Computed values

formula, space group, method, Reuss bulk modulus at 300 K by r2SCAN [GPa]
praseodymium borate, Pnma, "r2SCAN, Reuss's bound at 300 K", 110.2
ScNi2, Fd-3m, "r2SCAN, Reuss's bound at 300 K", 148.5